| Crystal | Space group | Functional | Result |
|---|---|---|---|
| K3AsSe3 | P213 | r2SCAN, of the electrons alone, at long wavelengths | birefringence 0.000; refractive index 1.963 |
| Ga2AlSbAs2 | C2, #5 | LDA | hole mass (harmonic mean over directions) 0.102 m_e |